Simulation summary

Crystal & Space group & Theory & Result \\
\hline
Cr$_2$Ni$_3$AuPd$_2$ & Fmmm, orthorhombic & SevenNet-0 (machine-learned potential) & unit cell volume 429.7 Å³; number of atoms in the cell 32; volume per atom 13.43 Å³ \\
AlTeF & P$\bar{1}$, triclinic & PET-MAD-S 1.6+D3(BJ) (machine-learned potential) & conventional cell volume 135.7 Å³; number of atoms in the cell 6 \\